Calculated properties

Compound  Space group  System  Method  Remark  Work function [eV]
Sn4P3  R-3m  (10-11) surface, ending in Sn over P and Sn  r2SCAN  -  4.24
tetragonal YMn2B2 (yttrium manganese boride)  I4/mmm  (100) facet, film 5.1 angstroms in thickness  HSE06  doubtful  4.04
orthorhombic HfRhSi (hafnium rhodium silicide)  Pnma  (210) facet  r2SCAN  -  4.46
antiperovskite MgCo3C(111) slab  -  -  r2SCAN  -  4.61
KEr4Ge4  Pnma  (011) surface  r2SCAN  -  2.88
Ta-Mo compound Ta6Mo  -  (10-11)-cut slab, roughly 8 Å in thickness, corresponding to a {653} face of the cubic parent  PBEsol  -  4.01
cubic Ba-Cd compound BaCd(221) slab  Pm-3m  -  r²SCAN+rVV10  -  2.48
orthorhombic Sc9Ni5Ge8 (scandium nickel germanide)  Immm  (013) facet, spin-unpolarized  r2SCAN  -  3.81